DFT results

Compound & Symmetry & Functional & Result \\
\hline
RuMo5Cu2 & P-6m2 & PBEsol & unit cell volume 115.1 Å³; number of formula units Z 1 \\
BiSbSTe$_{2}$ & Cm, No. 8 & PBE+D3 & volume of the unit cell 624.1 Å³; number of formula units Z 4; volume per atom 31.21 Å³ \\
ZnTi4N3 & Cmcm & r²SCAN & conventional cell volume 353.3 Å³; number of formula units Z 4 \\
Mn$_{2}$NiPdSb$_{2}$ & R3m, No. 160 & PBEsol & cell volume (hexagonal axes, Z = 3) 319.7 Å³ \\
C14 YOs$_{2}$ & - & SevenNet-0 (machine-learned potential) & cell volume V 218.5 Å³; number of formula units Z 4 \\
Cd4MgS4Se & R3m & PBEsol+D3 & unit-cell volume (hexagonal axes) 725.7 Å³; number of formula units Z 3 \\
CsSrTeF & P4/nmm, No. 129 & PBEsol & unit-cell volume 242.8 Å³; number of atoms in the cell 8 \\
Ga$_{2}$PAs & C2, No. 5 & PBE & cell volume 177.8 Å³; number of formula units Z 2; volume per atom 22.22 Å³ \\
hexagonal Laves phase ZrAl$_{2}$ & - & r2SCAN+D3 & cell volume (12 atoms) 207.7 Å³ \\
SrAmVO4 & I4mm & r2SCAN+U & unit cell volume (14 atoms) 183.0 Å³ \\
CaPd2Ge2 & I4/mmm & LDA & cell volume 178.5 Å³; number of formula units Z 2 \\
NaCa$_{2}$N & R-3m, No. 166 & r²SCAN & unit-cell volume (hexagonal axes) 323.5 Å³; number of formula units Z 3 \\